First-principles data

According to r2SCAN meta-GGA, HfV3N4 (space group Pm-3m) (remark: doubtful: the cell and its end members may not have kept one structure) has an energy relative to the composition-weighted average of HfN and VN in their Fm-3m forms of 66.40 meV/atom.